DFT results

According to r2SCAN, pseudo-scheelite CsO$_4$Re has a unit-cell volume of 493.7 Å³ and a number of atoms in the cell of 24.
At the r2SCAN+rVV10 level, BHO$_4$Te (P1) shows a unit-cell volume (7 atoms) of 74.06 Å³.